Simulation summary

r2SCAN+rVV10 run on rhombohedral ordered In0.5Ga0.5Se in R3m finished: volume of the conventional unit cell (hexagonal axes) = 322.0 Å³, number of atoms in the cell = 12